Computed values

At the HSE level, SrGa2Ge2O8 (P21/c) shows a calculated band gap of 5.16 eV.